Calculated properties

* Pb2HgSeTe2 [P1]: HSE wavenumber of the lowest-lying optical phonon at the Brillouin zone centre (negative if imaginary) 30.32 cm-1
* Mg₂STe [No. 122]: GW (G₀W₀@r²SCAN) computed Eg 4.14 eV
* BaZnAgGe₂ [No. 119]: BEEF-vdW computed Eg 0.00 eV
* NaCN₂H [No. 57]: r²SCAN highest LO frequency of the IR-active modes 3467 cm-1
* I4/mmm TiH2(101) on Pna21 MgGeN2(100): r²SCAN+rVV10 with HSE06 band edges (remark: this method failed a lab check: a barrier's change between two metals on one substrate) electron barrier height 1.44 eV, hole barrier height 2.73 eV
* SnB4O7 [Pmn21]: r²SCAN (remark: signs depend on the cell's orientation) piezoelectric stress coefficient e15 0.45 C/m², piezoelectric stress coefficient e24 1.64 C/m², piezoelectric stress coefficient e31 0.43 C/m², piezoelectric stress coefficient e32 1.02 C/m², piezoelectric stress coefficient e33 0.50 C/m²
* CsRbSc₂S₄ [No. 6]: MACE-MPA-0 (machine-learned potential) E_mix (ref. CsScS₂ and RbScS₂, both R3m) 4.654 meV per atom
* Mg₂Ni₃Si Laves phase: r²SCAN atomic volume 12.9 A^3/atom
* V₂Te₂O₇F₂ [No. 2]: r²SCAN+U+rVV10 shear modulus G 38.1 GPa, Young modulus 91.4 GPa, Poisson's ratio 0.20, ρ_calc 5.09 g/cm^3, modulus of hydrostatic compression 43.2 GPa, Ranganathan–Ostoja-Starzewski anisotropy index 2.0
* Ba₂Nb₅O₉ [No. 123]: r²SCAN TCR at room temperature 0.45 % per K, resistivity ρ at T = 77 K 1.7 μΩ·cm, 8 nm wire resistivity at room temperature along the best of three axes 39 μΩ·cm, current-weighted electron mean free path at room temperature 14 nm, Drude scattering time τ at room temperature 22 fs, Wiedemann–Franz estimate of κe at room temperature 31 W/m-K
* Ta₂NiGe [No. 2]: r²SCAN density of states at the Fermi level 0.67 per eV per atom
* ZrSiO₄, diffusion of oxygen-site nitrogen via oxygen vacancies, zircon-type, -1 charge state: r²SCAN (remark: At the highest saddle the closed shell isn't the lowest electronic state; this method missed its lab check) E_mig for diffusion in three dimensions 4.07 eV
* Sr2NpTiO6 [C2/m]: r²SCAN shifted to the HSE06 gap refractive index in the long-wavelength limit 2.15, electronic part of the relative permittivity (εel) 4.61, real refractive index (589 nm) 2.26, long-wavelength refractive-index anisotropy 0.027, birefringence Δn at 589 nm 0.039, Abbe number Vd 9.6
* SnO₂–Ga₂O₃–Al₂O₃ glass (71 mol% SnO₂, 18.7 mol% Ga₂O₃, 10.3 mol% Al₂O₃): r²SCAN+rVV10 (remark: a learned potential made the glass) k_min(300 K) in the Cahill-Pohl model 1.1 W/m-K, glass-limit thermal conductivity from Cahill's formula for T ≫ ΘD 1.2 W/m-K, longitudinal wave velocity 5.62 km s⁻¹, transverse sound velocity 2.95 km s⁻¹
* Na₂CuAs [No. 63], under uniaxial strain of +2% in the [001] direction, other dimensions fixed: GGA-PBEsol wavenumber of the lowest-lying optical phonon at the Brillouin zone centre (negative if imaginary) 87.99 cm-1
* Mn₂FeReO₆ [No. 14]: r²SCAN+U shear modulus G 61.1 GPa, Young modulus 162 GPa, Poisson's ratio 0.32, ρ_calc 6.90 g/cm^3, modulus of hydrostatic compression 148 GPa, Ranganathan–Ostoja-Starzewski anisotropy index 0.26
* terbium iron garnet (Tb₃Fe₅O₁₂): revTPSS (remark: 4f moments left out) spin magnetic moment μS on the iron atom 3.64 μB
* CuGaAlO4 [P4122]: HSE largest unsigned sphere-projected magnetic moment among copper sites 0.76 μB
* Ni₃Rh₂ [No. 71]: r²SCAN ρλ along the worst axis 9.31 ×10⁻¹⁶ Ω m², transport spin polarisation 14 %
* BaAg₂GeSe₄ [No. 23], N_Se defect, in the growth environment that most promotes this defect: r²SCAN+rVV10 with HSE06 band edges formation energy at the VBM for charge state 0 3.07 eV, formation energy at the VBM for charge state -1 3.11 eV
* Ca₄SbBr₅ [No. 12]: r²SCAN+rVV10 shifted to the HSE06 gap refractive index in the long-wavelength limit 2.03, electronic part of the relative permittivity (εel) 4.14, real refractive index (589 nm) 2.26, long-wavelength refractive-index anisotropy 0.066, birefringence Δn at 589 nm 0.403, optical absorption edge at 1 μm⁻¹ (direct transitions only) 2.06 eV
* CaLuZn₄ [No. 216]: TPSS density of states N(E) averaged over approximately EF ± 0.2 eV 0.425 states/eV per atom
* CaIn₂P₂ [No. 194], light: sun, lifetime: 1, gap: HSE06, bands: semilocal: HSE06, with r²SCAN's spin-orbit correction computed cell absorber Eg 1.12 eV
* GaAl₂As₃ [No. 119], biaxial ε∥ = -1.2%, (110) plane: GGA-PBEsol wavenumber of the lowest-lying optical phonon at the Brillouin zone centre (negative if imaginary) 76.52 cm-1, lattice thermal conductivity at room temperature, averaged over x, y and z 37.48 W/m-K, in-plane (⊥ c) lattice thermal conductivity at room temperature 40.82 W/m-K, mean phonon thermal conductivity κph at room temperature, excluding phonon-isotope scattering 37.82 W/m-K